Computed values

PET-OMAD-S (machine-learned potential) gives YScGaN3 [P3m1, trigonal] a formation energy of -1.31 eV/atom.

r²SCAN+rVV10 gives CsMo3Te3 [P63/m, hexagonal] a formation energy of -0.61 eV/atom.